According to DFT-PBEsol, Cu9Al2In (space group #71) has a unit cell volume (24 atoms) of 300.9 Å³.
According to DFT-r2SCAN, GeSe2 (germanium(IV) selenide) (space group #43) has a unit cell volume (72 atoms) of 2202 Å³ and a volume per atom of 30.59 Å³.
At the MACE-MPA-0 (machine-learned potential) level, VMo5Sn2 (space group #115) shows a unit-cell volume (8 atoms) of 131.7 Å³.
According to MACE-MPA-0 (machine-learned potential), RuRh (space group R-3m) has a unit cell volume (hexagonal axes, 6 atoms) of 84.40 Å³ and a volume per atom of 14.07 Å³.
According to DFT-PBEsol, Ru7Al2 (space group #164) has a unit cell volume (Z = 1) of 122.1 Å³.
According to r2SCAN+rVV10, IrPoI (space group #12) has a unit cell volume of 345.4 Å³ and a number of formula units Z of 4.
At the r2SCAN+D3(BJ) level, ordered Sc2S0.5Se0.5Te2 (space group #8) shows a cell volume of 549.9 Å³ and a number of atoms in the cell of 20.
According to DFT-PBEsol, ZrMoIr6 (space group #123) has a cell volume of 117.8 Å³ and a number of formula units Z of 1.
According to DFT-PBE, C (space group Fd-3m) has a cell volume V (8 atoms) of 45.60 Å³ and a volume per atom of 5.701 Å³.
According to MACE-MPA-0 (machine-learned potential), CsO3Cl (space group #160) has a unit cell volume (hexagonal axes) of 325.9 Å³ and a number of formula units Z of 3.
At the LAK level, Ti3N4 (trititanium tetranitride) (space group #166) shows a unit cell volume (hexagonal axes) of 214.6 Å³ and a number of formula units Z of 3.
At the DFT-HSE06 level, PbMg7PdSn15O40 (space group #6) shows a volume of the conventional unit cell (64 atoms) of 838.4 Å³.
According to DFT-PBEsol, NaInTe2 (space group #115) has a volume of the unit cell of 150.5 Å³ and a number of atoms in the cell of 4.
At the r2SCAN+rVV10 level, MnNbS4 (space group P2/m) shows a unit cell volume of 119.2 Å³ and a number of atoms in the cell of 6.
At the DFT-r2SCAN level, YHg2Pb (space group P4/mmm) shows a unit cell volume (Z = 1) of 99.76 Å³.
At the DFT-PBEsol level, TiHfCN (space group #8) shows a conventional cell volume of 258.1 Å³ and a number of atoms in the cell of 24.
According to EAM (force field), TaPt3 (space group #69) has a cell volume V of 255.5 Å³ and a number of formula units Z of 4.
According to BEEF-vdW, GeBi4STe6 (space group #164) has a unit cell volume of 412.9 Å³, a number of formula units Z of 1 and a volume per atom of 34.40 Å³.
At the DFT-r2SCAN level, TlAgMgF6 (space group #102) shows a volume of the unit cell of 260.1 Å³ and a number of formula units Z of 2.
According to DFT-r2SCAN, NpF4 (neptunium(IV) fluoride) (space group #5) has a cell volume (Z = 4) of 311.2 Å³.
According to r2SCAN+rVV10, CaSn4Te5 (space group #123) has a unit cell volume (Z = 4) of 1277 Å³.
At the DFT-PBE level, ordered SrZr0.5Ti0.5O3 (space group #225) shows a unit cell volume (40 atoms) of 530.7 Å³.
At the DFT (LDA) level, Al2NP (space group #31) shows a cell volume V (Z = 2) of 114.0 Å³.
At the r2SCAN+rVV10 level, Zr2Pt2S3Se5 (space group Pm) shows a cell volume V (12 atoms) of 269.4 Å³.
At the DFT (LDA) level, La2Si3 (space group #44) shows a unit cell volume (10 atoms) of 239.5 Å³.
According to HSE06+D3, Mg3CdTe3S (space group R3m) has a cell volume (hexagonal axes) of 709.0 Å³ and a number of atoms in the cell of 24.
According to SevenNet-0 (machine-learned potential), Pb2BiTaO6 (space group #123) has a volume of the unit cell of 156.9 Å³, a number of atoms in the cell of 10 and a volume per atom of 15.69 Å³.
At the DFT-r2SCAN level, Sr2(CN2)Br2 (space group #12) shows a unit cell volume of 323.1 Å³ and a number of formula units Z of 2.
At the DFT-PBEsol level, Al4B3Sb3As4 (space group #160) shows a unit cell volume (hexagonal axes) of 884.2 Å³ and a number of atoms in the cell of 42.
At the rVV10 level, GeBi2S2Te2 (space group R3m) shows a unit cell volume (hexagonal axes, Z = 3) of 615.6 Å³ and a volume per atom of 29.31 Å³.
According to r2SCAN-L, Co2B (space group P63/mmc) has a unit cell volume (Z = 2) of 54.49 Å³.
According to r2SCAN+D3, CaGa2Se4 (space group Cc) has a conventional cell volume (28 atoms) of 704.5 Å³.